When Al$_2$SiC in R$\bar{3}$m is calculated with r²SCAN, the unit cell volume (hexagonal axes, Z = 3) is 151.2 Å³.

When Cu$_2$Ag$_2$O$_3$ in I4$_1$/amd is calculated with r2SCAN+rVV10, the unit cell volume (Z = 4) is 364.3 Å³.